At the HSE06 hybrid DFT level, ErCrTeO₆ in P3̄1c, #163 shows a heat of formation of -2.24 eV per atom.
According to r2SCAN meta-GGA, FeRh4Zn2Si in P4/mmm has a second-order elastic constant C11 of 364 GPa, a second-order elastic constant C12 of 141 GPa, a second-order elastic constant C13 of 163 GPa, a second-order elastic constant C33 of 331 GPa, a second-order elastic constant C44 of 109 GPa and a second-order elastic constant C66 of 90.0 GPa.
At the HSE06 + spin-orbit coupling level, NaCuSe in P4/nmm, #129 shows a Seebeck coefficient S of the undoped material at 600 K of -668 μV K⁻¹ and a Seebeck coefficient S of the undoped material at 900 K of -440 μV K⁻¹.
According to r²SCANh, indium(II) iodide in Pnna, #52 has a theoretical E_gap of 2.65 eV.
At the r²SCAN+rVV10 level, AlV₄Te₈ in F4̄3m, #216 shows a hole effective density of states (Nv) at 300 K of 3.5e+19 cm⁻³, a VB1–VB2 splitting in the spin channel of the VBM of 0.00 eV and a splitting between the highest spin-up and highest spin-down valence states of 0.04 eV.
At the r²SCAN with HSE06 band edges level, a Mo-on-Bi antisite defect in Cs₅BiMo₄O₁₆ in C2/c, #15 shows a zero-phonon transition energy for hole capture by the q = 0 defect of 2.73 eV, a relaxation energy E_rel (hole capture, initial charge 0) of 0.75 eV, an average phonon energy ⟨ħω⟩ for hole trapping at a defect of charge 0 of 85 meV, a lower bound on the electron–phonon coupling strength (Huang–Rhys S) for hole capture at defect charge 0 of 8.9 and an emission maximum assuming radiative hole capture by a center of charge 0 of 1.97 eV.
At the DFT (PBEsol) level, NaAlS₂ in R3m, #160 shows a minimum optical phonon frequency ω_min at the Γ point (imaginary modes negative) of 129.6 cm^-1, a relative permittivity εr (electronic contribution, averaged over directions) of 5.322, a zero-frequency electronic refractive index (directional average) of 2.307 and a Δn (ne − no) of -0.264.
According to r²SCAN+rVV10 with HSE06 band edges, H in an interstitial position in MgCd₄Te₅ in R3m, #160 has a trap level Et − Ev (+/−) of 0.94 eV and a trap depth Ec − Et (+/−) of 0.85 eV.
At the r2SCAN meta-GGA level, CoIr5 in Amm2 shows a net magnetization of 0.00 μ_B/atom.
At the r2SCAN meta-GGA level, Nb₃Al₃C in Fd3̄m, #227 shows a Drude plasma energy of 2.7 eV, an rms Fermi velocity of 0.31 ×10⁶ m/s, a density of states at the Fermi level for both spins of 0.41 per eV per atom, an electron-phonon coupling strength of 0.53, a transport EPC parameter of 0.51 and a phonon energy at which the cumulative transport electron-phonon coupling reaches half its total of 20 meV.
At the r²SCAN+rVV10 level, InSn₂Te₃ in Immm, #71 shows an indium 5s density of states at the Fermi energy per eV per indium atom of 0.55, an indium 5p density of states at the Fermi energy per eV per indium atom of 0.12, a tin 5s density of states at the Fermi energy per eV per tin atom of 0.058, a tin 5p density of states at the Fermi energy per eV per tin atom of 0.21, a tellurium 5s density of states at the Fermi energy per eV per tellurium atom of 0.024 and a tellurium 5p density of states at the Fermi energy per eV per tellurium atom of 0.30.
According to r2SCAN meta-GGA, MgHg₃SeTe₃ in R3m, #160 (under biaxial strain of +0.8% in the (0001) plane) has a minimum optical phonon frequency ω_min at the Γ point (imaginary modes negative) of 15.99 cm^-1.
When ZnSe (P63mc) is measured, the band gap is 2.8 eV (wurtzite, 0 K, direct). When ZnSe (phase not stated) is measured, the hole mass is 0.6 m_e (300 K, zincblende and wurtzite not distinguished). At the HSE06 hybrid DFT level, wurtzite zinc(II) selenide in P6₃mc, #186 shows a theoretical min. direct gap of 2.377 eV and a hole eff. mass (directional harmonic avg.) of 0.315 m_0.
At the r2SCAN meta-GGA level, the (110) facet of Pd₂AuHg in Fm3̄m, #225 shows a work function Φ of 4.82 eV.
At the PBEsol+DMFT level, molybdenum triboride in R3̄m, #166 shows a largest long-lived d-shell local moment in the paramagnetic state of 0.000 Bohr magnetons, a maximum short-time (τ = 0) d-shell moment of 1.714 Bohr magnetons and a mass enhancement m*/m of 1.043.
At the PET-OMat-S (machine-learned potential) level, CoSnO₂ in P6₃/mmc, #194 shows an average volume per atom of 12.6 Å³/atom.